Calculated properties

WHfS2Se2 (Pm) / r²SCAN+D3(BJ) / conventional cell volume (12 atoms): 253.4 Å³ / volume per atom: 21.11 Å³
Ga2PAs (P3m1) / GGA-PBEsol / unit cell volume: 85.31 Å³ / number of formula units Z: 1
LuZr8 (P6/mmm) / GGA-PBEsol / unit cell volume: 203.6 Å³ / number of atoms in the cell: 9
Pb3SnS2Se2 (Cmmm) / HISS+SOC / cell volume (16 atoms): 430.2 Å³ / volume per atom: 26.89 Å³
Cr3Si-type Mo3Al / BEEF-vdW / cell volume: 123.1 Å³ / number of atoms in the cell: 8
3R-copper scandium oxide / r²SCAN / conventional cell volume (hexagonal axes, 12 atoms): 152.4 Å³
CsFeGe3O8 (C2) / PBE+U / unit-cell volume: 936.5 Å³ / number of formula units Z: 4
silica (C2/m) / HSE / unit cell volume (Z = 24): 1359 Å³ / volume per atom: 18.88 Å³
sodium indate (P63/mmc) / MACE-MPA-0 (machine-learned potential) / unit cell volume: 104.7 Å³ / number of atoms in the cell: 8 / volume per atom: 13.09 Å³
KCo4O8 (P63/mmc) / r²SCAN / cell volume V: 346.6 Å³ / number of atoms in the cell: 26
SrBa3S4 (P4/mmm) / r²SCAN / conventional cell volume: 254.8 Å³ / number of formula units Z: 1 / volume per atom: 31.84 Å³
D022 VNi3 / DFT-LDA / cell volume (Z = 2): 83.48 Å³ / volume per atom: 10.43 Å³
YPt2Cu (I4/mmm) / r²SCAN+SOC / unit-cell volume: 135.0 Å³ / number of formula units Z: 2
K3NaMoWO8 (P3m1) / r²SCAN / unit cell volume: 238.3 Å³ / number of formula units Z: 1
Rh4Ni2In2BC (I4/mmm) / TM / unit cell volume: 258.6 Å³ / number of formula units Z: 2
β′-AgZn (Pm-3m) / DFT-LDA / unit-cell volume: 29.10 Å³ / number of formula units Z: 1
W8Ir2PtC7 (P-6m2) / r²SCAN / unit cell volume (Z = 1): 206.8 Å³
NiAu3 (P63/mmc) / r²SCAN / unit cell volume: 126.5 Å³ / number of formula units Z: 2
NaBaPtH5 (Imm2) / GGA-PBEsol / unit cell volume: 229.4 Å³ / number of formula units Z: 2
KLiAs2 (C2221) / r²SCAN+rVV10 / cell volume: 408.2 Å³ / number of formula units Z: 4
Sr2Pb4Te3Se3 (C2/m) / r²SCAN / unit cell volume (24 atoms): 792.6 Å³ / volume per atom: 33.03 Å³
manganese aluminum (P4/mmm) / MACE-MPA-0 (machine-learned potential) / unit cell volume: 26.69 Å³ / number of formula units Z: 1 / volume per atom: 13.35 Å³
LaAuInGa2 (Imm2) / HISS / cell volume: 219.6 Å³ / number of formula units Z: 2 / volume per atom: 21.96 Å³
Mg2CdSnO4 (Imm2) / GGA-PBEsol / volume of the conventional unit cell: 256.0 Å³ / number of atoms in the cell: 16
ThOI (P4/nmm) / r²SCAN+rVV10 / cell volume (Z = 2): 147.9 Å³ / volume per atom: 24.65 Å³
Co3Al2 (R-3m) / EAM (force field) / volume of the conventional unit cell (hexagonal axes): 419.7 Å³ / number of formula units Z: 6
CaSn3Se4 (Pm-3m) / GGA-PBEsol / conventional cell volume: 209.0 Å³ / number of atoms in the cell: 8
RbNa3Mg4F12 (Cmcm) / r²SCAN / unit-cell volume (80 atoms): 952.0 Å³
AlVTe4 (I-4) / PET-OMat-S (machine-learned potential) / unit cell volume: 413.1 Å³ / number of formula units Z: 2
HfZrSnC (P63mc) / TPSS / unit-cell volume: 140.8 Å³ / number of atoms in the cell: 8
BaPd4O8 (R-3m) / GGA-PBEsol / cell volume (hexagonal axes, Z = 3): 612.0 Å³ / volume per atom: 15.69 Å³
cotunnite-type calcium fluoride / GGA-PBEsol / unit-cell volume: 146.6 Å³ / number of formula units Z: 4